TaOI2Br [Cm, #8], (0 1 0) surface plane
functional: r²SCAN+rVV10
E_surf: 0.60 J/m²

P63/mmc MoSe2(0001) on Pnma GeSe(100)
functional: r²SCAN+rVV10
work of separation per unit area: 0.39 J/m²
d_min (film–substrate): 3.45 Å
interface dipole barrier: 0.03 eV

C2HK5N4 [P4/ncc, #130]
functional: r²SCAN+rVV10
DOS effective mass md* of the conduction band: 6.7 m_e
conduction band effective density of states Nc at room temperature: 4.4e+20 cm^-3
ΔE to next CB: 0.00 eV
hole eff. mass: 5.9 m_e
valence band DOS mass: 8.6 m_e
VB effective density of states at room temperature: 6.3e+20 cm^-3

SrTiO3 (100) [Pm-3m]/ZnAl2Se4 (100) [I-4]
functional: r²SCAN+rVV10
work of separation per unit area: 0.284 J/m²
d_min (film–substrate): 3.18 Å
interface dipole barrier: -0.482 eV

cesium lead chloride Cs4Pb3Cl10 [I4/mmm, #139]
functional: HSE06
theoretical smallest direct band-gap energy Eg,dir: 2.96 eV
theoretical Eg (with SOC): 1.86 eV
theoretical direct band gap with SOC: 1.86 eV

SiAsS [P-1, #2]
functional: r²SCAN+rVV10
average volume per atom: 23.2 Å³/atom

Mg-Pd-Cu compound MgPd3Cu2 [P-3m1, #164], ε_biax = +4.5% in the (10-10) plane
functional: rSCAN
average volume per atom: 14.6 Å³/atom

Nb-V-Rh compound Nb2VRh [P4/mmm, #123], ε_biax = +3% in the (001) plane
functional: revTPSS
theoretical energy gap: 0.00 eV